Simulation summary

La2Ti3O9 (space group Imma)
functional: r²SCAN
net moment per formula unit: 0.00 μB

ErTl (space group Pm-3m)
functional: r²SCAN
remark: other calculations of this phase find no net moment
magnetic moment: 2.87 μB/formula unit

NaAlTe2 (space group I4/mcm)
functional: r2SCANh
net moment per formula unit: 0.00 μB

CdIrF6 (space group R-3, no. 148)
functional: DFT-LDA
magnetic moment: 0.97 μB/formula unit

ZnWO4·H2O (space group P-1, no. 2)
functional: GGA-PBEsol
net magnetic moment per f.u.: 0.00 μ_B

CoAlO3 (space group R3c, no. 161)
functional: r²SCAN
net moment per formula unit: 0.00 μB

Ti2CrCN2 (space group Immm, no. 71)
functional: r²SCAN
remark: another spin order may be lower
net magnetic moment: 2.42 μB/formula unit

KZnBi (space group P63/mmc, no. 194)
functional: r2SCAN+rVV10
net moment per formula unit: 0.00 μB